compound	symmetry	method	remark	result
β-cristobalite-type GeO2	I-42d	PET-MAD-S 1.6 (machine-learned potential)	-	unit cell volume (Z = 4) 191.5 Å³
Ru4IrCu3Al8	Amm2, No. 38	optPBE-vdW	-	unit cell volume 435.7 Å³; number of formula units Z 2; volume per atom 13.62 Å³
tiemannite (mercury selenide)	-	SCAN	-	unit cell volume (Z = 4) 232.9 Å³
neptunium diselenide (NpSe2)	Cmcm, No. 63	r²SCAN+rVV10	-	unit cell volume (12 atoms) 301.3 Å³; volume per atom 25.11 Å³
cubic barium disilicide	-	HSE	-	unit cell volume (Z = 4) 303.0 Å³
Ti3B2O	C2/c, No. 15	r²SCAN+D3(BJ)-ATM	-	unit cell volume 255.6 Å³; number of formula units Z 4
Ru4CoNi3	Imm2, No. 44	PET-OMat-S (machine-learned potential)	-	unit cell volume (16 atoms) 198.8 Å³
HgPbZn2Te4	C2/m, No. 12	r²SCAN	-	unit cell volume 436.2 Å³; number of atoms in the cell 16; volume per atom 27.26 Å³
K2PbPCl	Cmmm, No. 65	r²SCAN	-	unit cell volume 333.8 Å³; number of atoms in the cell 10
barite-type lead sulfate	-	B3LYP	-	unit cell volume 345.8 Å³; number of atoms in the cell 24; volume per atom 14.41 Å³
CrMnAs2	Pmn21, No. 31	GGA-PBE	-	unit cell volume 118.8 Å³; number of atoms in the cell 8
Nb2Pt3	Immm, No. 71	r²SCAN	-	unit cell volume (10 atoms) 160.5 Å³
Rb4Ca3F10	I4/mmm, No. 139	r²SCAN	-	unit cell volume 625.3 Å³; number of formula units Z 2
BaRu2Sb2	I4/mmm	r²SCAN+rVV10	-	unit cell volume 240.8 Å³; number of atoms in the cell 10; volume per atom 24.08 Å³
Cu2HgGeS4	Fmm2, No. 42	PET-OMat-S (machine-learned potential)	-	unit cell volume (32 atoms) 653.3 Å³
CoPtAl6	P-6m2	EAM (force field)	-	unit cell volume (8 atoms) 134.0 Å³
NbBeB	P63/mmc, No. 194	GGA-PBEsol	-	unit cell volume (Z = 2) 59.40 Å³
Mg3ZnO4	Pmn21	HSE	-	unit cell volume 189.3 Å³; number of formula units Z 2; volume per atom 11.83 Å³
hP12-tungsten diboride	-	GGA-PBEsol	-	unit cell volume 108.8 Å³; number of atoms in the cell 12
Ge3SiC4	Pm, No. 6	optB88-vdW	-	unit cell volume 102.5 Å³; number of formula units Z 1
YFe2Ga2C	P4/mmm, No. 123	r²SCAN	-	unit cell volume (Z = 1) 80.60 Å³
BaPdF4	I4/mcm, No. 140	GGA-PBE	-	unit cell volume (24 atoms) 430.8 Å³
Li6Sc3Si5	Immm, No. 71	GGA-PBE	-	unit cell volume (28 atoms) 451.1 Å³; volume per atom 16.11 Å³
HfTiC2	P4/mmm, No. 123	PET-MAD-S 1.6 (machine-learned potential)	-	unit cell volume 45.72 Å³; number of formula units Z 1
AgAuTe4	P2/c, No. 13	GGA-PBEsol	-	unit cell volume (12 atoms) 321.8 Å³; volume per atom 26.82 Å³
VSn	I4/mmm, No. 139	SG4	-	unit cell volume 148.9 Å³; number of atoms in the cell 8
HfCuIn	P63mc	DFT-LDA	-	unit cell volume (6 atoms) 105.1 Å³
Ca2RuCuO6	R3, No. 146	r²SCAN	doubtful	unit cell volume (hexagonal axes) 338.2 Å³; number of formula units Z 3; volume per atom 11.27 Å³
cubic elpasolite Cs2NaLaBr6	Fm-3m	r²SCAN	-	unit cell volume (40 atoms) 1560 Å³
ZrNi4S4	I-42m, No. 121	HSE	-	unit cell volume 297.6 Å³; number of atoms in the cell 18
ReC2	P63/mmc, No. 194	r²SCAN	-	unit cell volume (6 atoms) 58.49 Å³
WGe	P4/nmm, No. 129	rVV10	-	unit cell volume (Z = 2) 63.94 Å³